We ran r²SCAN on BLa2Pd4Rh2 (P4/mmm, tetragonal) and found that its number of 4d electrons per palladium atom in filled states is 9.3, its band center ε_4d − E_F of occupied Pd states is -2.84 eV, its number of 2p electrons per boron atom in filled states is 2.3 and its band center ε_2p − E_F of occupied B states is -4.26 eV.

When the (110) face of Ba5Nb2O10 (Cmc21, orthorhombic) (outermost layer half a plane of Ba4O2, subsurface O, from the bulk band edges) is calculated with HSE06, the valence band maximum below the vacuum level is 4.27 eV.

We ran HSEsol on RhBr3 (C2/m) (at 1 GPa) and found that its calculated direct band gap is 2.609 eV.

When antisite zinc on the magnesium sublattice (ZnMg) in MgSe2Zn (Cm, monoclinic) (Wyckoff site 2a, (x, y, z) = (0.25, 0, 0.74), atomic chemical potentials minimizing the defect formation energy) is calculated with r²SCAN+rVV10 with HSE06 band edges, the defect formation energy at mid-gap is -0.03 eV.